Calculated properties

compound & space group & method & theoretical VBM–CBM gap [eV] \\
\hline
AgCu$_2$SbSe$_4$ & I-4, #82 & r2SCAN & 0.00 \\